Na2Ta4O11 (R-3c), Na on Ta's site, site 6b at 0 0 0, in the growth that favours it most | r2SCAN with HSE06 band edges (remark: further charges may be stable) | formation energy at the VBM for charge state 0 6.56 eV | formation energy at the VBM for charge state -1 8.21 eV | formation energy at the VBM for charge state -2 10.81 eV | formation energy at the VBM for charge state -3 12.03 eV | formation energy at the VBM for charge state -4 13.35 eV
monoclinic LaAlTeSe (Pm, no. 6) | hybrid DFT (HSE06) | ΔE_f -1.39 eV/atom
rhombohedral BaMgAgGa(11-20) (R3m, no. 160), 7.0 Å film | HSE03+SOC | DOS within ~0.2 eV of E_F 0.676 states/eV per atom
HoWB4 (Pbam) | DFT (r2SCAN) | rms vibrational amplitude of Ho in the a direction at 298 K 0.052 Å | rms displacement of Ho along the b axis at 298 K 0.052 Å | square root of the c-axis mean-square displacement (MSD) of Ho at 298 K 0.050 Å | rms vibrational amplitude of W in the a direction at 298 K 0.041 Å | rms displacement of W along the b axis at 298 K 0.041 Å | square root of the c-axis mean-square displacement (MSD) of W at 298 K 0.041 Å